Computed values

With r2SCAN+rVV10 and r2SCAN, we obtain for K₃BS₃ (space group No. 14) an αh of 6.23 and an effective LO phonon energy ħω_LO of 25 meV. With r2SCAN+rVV10 and r2SCAN, we obtain for the bismuth scandium selenide BiScSe₃ (space group No. 160) an αh of 1.45, a hole-polaron binding energy Eb of 33 meV, a polaron mass for holes of 1.1 mₑ and an effective LO phonon energy ħω_LO of 22 meV. With r2SCAN+rVV10 and r2SCAN, we obtain for MgSb2Te4 (space group R-3m) an αh of 0.596, a hole-polaron binding energy Eb of 11 meV, a polaron mass for holes of 0.41 mₑ and an effective LO phonon energy ħω_LO of 18 meV. With r2SCAN+rVV10 and r2SCAN, we obtain for ordered SnSe₀.₅S₁.₅ (space group No. 8) an αh of 1.30, a hole-polaron binding energy Eb of 44 meV, a polaron mass for holes of 0.97 mₑ and an effective LO phonon energy ħω_LO of 34 meV.